First-principles data

We ran PET-OMat-S (machine-learned potential) on LiMgSc$_8$Cu$_2$Zn$_4$ in P2/m and found that its K$_0$ is 67 GPa.
When Hf$_4$RhAl in I422 is calculated with DFT-r2SCAN, the single-crystal elastic constant C11 is 193 GPa, the single-crystal elastic constant C12 is 118 GPa, the single-crystal elastic constant C13 is 100 GPa, the single-crystal elastic constant C33 is 188 GPa, the single-crystal elastic constant C44 is 47.7 GPa and the single-crystal elastic constant C66 is 28.1 GPa.
When LiNi$_2$Si in Fm$\bar{3}$m is calculated with DFT-r2SCAN, the imaginary part of the interband dielectric function at 0.5 eV is 13, the imaginary part of the interband dielectric function at 0.75 eV is 6.5, the imaginary part of the interband dielectric function at 1 eV is 7.2, the imaginary part of the interband dielectric function at 1.25 eV is 8.7, the imaginary part of the interband dielectric function at 1.5 eV is 9.0 and the imaginary part of the interband dielectric function at 2 eV is 9.3.
We ran DFT-r2SCAN on Cr$_3$Ru on amorphous alumina (remark: a learned potential made the glass; this method failed a lab check: effective work function on HfO₂) and found that its effective work function is 4.141 eV.
We ran r²SCAN+rVV10 on ordered BaTe$_{0.5}$Se$_{2.5}$(001) surface in Cm (top layer BaSe$_2$, then Te, from the bulk band edges) and found that its valence band maximum below the vacuum level is 4.50 eV.
When Li on Sr's site in tetragonal SrHfO3 in I4/mcm is calculated with r²SCAN with HSE06 band edges (remark: The perfect crystal gains by a distortion that a defect or a carrier set off in another calculation, so it is probably unstable at 0 K, and these numbers are for the undistorted form), the acceptor level (-/0) above E$_v$ is 0.95 eV and the acceptor level (-/0) below E$_c$ is 4.77 eV.
We ran DFT-r2SCAN on RhRuSe$_4$ in P2$_1$/c and found that its colour parameter L* is 74, its color coordinate a* is -1, its yellowness (b*) is -2 and its C* value in CIELAB color space is 2.
When MgIn2VF6 in Fm-3m is calculated with r²SCAN+U, the In 5s electron count per atom (filled states) is 1.8, the DOS-weighted average of E − E$_{VBM}$ over occupied In 5s states is -2.80 eV, the In 5p electron count per atom (filled states) is 0.5, the DOS-weighted average of E − E$_{VBM}$ over occupied In 5p states is -5.94 eV, the V 3d electron count per atom (filled states) is 3.4 and the DOS-weighted average of E − E$_{VBM}$ over occupied V 3d states is -0.69 eV.
When La$_3$Ni$_4$Si$_4$(100) surface in Immm (top layer La$_3$Ni$_4$Si$_4$, then La$_3$Ni$_4$Si$_4$) is calculated with DFT-r2SCAN, the WF is 3.48 eV.
We ran DFT-r2SCAN on a substitutionally disordered alloy of Sc$_2$Ge$_{0.2}$Si$_{1.8}$O$_7$ in C2/m and found that its cell volume per atom is 11.6 A^3/atom.
When the 119Sn Mössbauer spectrum of Ca3Rh4Sn13 in Pm-3n is calculated with DFT-r2SCAN, the mean IS (vs. CaSnO$_3$ or SnO$_2$) is 2.22 mm/s.
When YZr$_3$Rh$_4$ in R$\bar{3}$m is calculated with DFT-r2SCAN, the Drude plasma energy ħΩ_p is 3.60 eV, the root mean square (RMS) electron velocity on the Fermi surface is 4.51 ×10⁵ m/s, the electrical resistivity times electron MFP is 18.0 ×10⁻¹⁶ Ω m², the smallest principal plasma frequency is 3.19 eV, the largest principal plasma frequency is 3.79 eV and the ρλ product along the best axis is 16.5 ×10⁻¹⁶ Ω m².
When ordered Ba$_{0.5}$Sr$_{0.5}$As in Cm is calculated with r²SCAN+rVV10, the heat of formation is -1.21 eV/atom.
We ran r²SCAN+rVV10 on YbZn$_2$Sb$_2$ in P$\bar{3}$m1 and found that its shear modulus of elasticity is 19.9 GPa, its Young's modulus is 53.4 GPa, its Poisson ratio is 0.34, its theoretical density is 7.40 g cm⁻³, its bulk modulus (K) is 55.0 GPa and its A^U is 0.64.
We ran DFT-HSE06 on BaSr3Ti4O12 in Im-3m and found that its cell volume per atom is 12.0 A^3/atom.
We ran r²SCAN+rVV10 on C9H18N2O2 in P-1 and found that its minimum hydrogen–nitrogen bond distance d$_{min}$ is 1.02 angstrom, its minimum carbon–hydrogen bond distance d$_{min}$ is 1.09 angstrom and its minimum carbon–oxygen bond distance d$_{min}$ is 1.23 angstrom.
We ran r²SCAN+U on Li$_3$MnTeO$_6$ in C2 and found that its minimum tellurium–oxygen bond distance d$_{min}$ is 1.89 angstrom, its minimum manganese–oxygen bond distance d$_{min}$ is 1.92 angstrom and its minimum lithium–oxygen bond distance d$_{min}$ is 2.03 angstrom.
We ran r²SCAN+rVV10 on Rb$_3$TaS$_4$ in Pnma and found that its calculated E$_g$ (direct) is 3.18 eV and its calculated energy gap including spin-orbit interaction is 3.16 eV.
When Cu$_2$ZnGeTeS$_3$(010) surface in Cm (top layer S, then Cu) is calculated with DFT-r2SCAN, the surface energy per unit area is 0.49 J/m^2.
When Ga vacancy in Ga4AsP3 in P-43m (in the growth that favours it most) is calculated with r²SCAN with HSE06 band edges (remark: further charges may be stable), the E$_{form}$ at the VBM (q = +3) is 2.10 eV, the E$_{form}$ at the VBM (q = +2) is 2.58 eV, the E$_{form}$ at the VBM (q = +1) is 2.62 eV, the E$_{form}$ at the VBM (q = 0) is 3.77 eV, the E$_{form}$ at the VBM (q = -1) is 4.20 eV and the E$_{form}$ at the VBM (q = -2) is 4.93 eV.
We ran DFT-r2SCAN on Cs$_2$PaMo$_3$O$_{12}$ in R$\bar{3}$m and found that its mean-field estimate of the ordering temperature is 158 K and its paramagnetic Curie–Weiss temperature is 158 K.
We ran r²SCAN shifted to the HSE06 gap on Sr$_2$P$_4$O$_{12}$·6H$_2$O in P$\bar{1}$ and found that its absorption threshold for vertical transitions at α = 1 μm⁻¹ is 7.91 eV, its calculated offset of the absorption onset above the band gap is 0.52 eV, its absorption threshold for vertical transitions at α = 10 μm⁻¹ is 9.18 eV, its direct optical absorption coefficient α at λ = 589 nm is 0.00 per μm and its theoretical maximum power conversion efficiency of a 0.5 μm thick solar cell from direct absorption is 0.0 %.
When Y$_2$CuAl$_3$ in P3m1 is calculated with DFT-r2SCAN, the cell volume per atom is 20.6 A^3/atom.
We ran DFT-PBEsol on a thin (010)-oriented layer of SrLa$_5$Ag$_6$ (parent-cubic {110} orientation, with a thickness of about 8 Å) and found that its a-axis length is 5.327 angstrom, its unit cell dimension b is 7.501 angstrom, its ⟨d$_{NN}$⟩ is 3.163 angstrom and its thickness between the outermost atoms is 5.478 angstrom.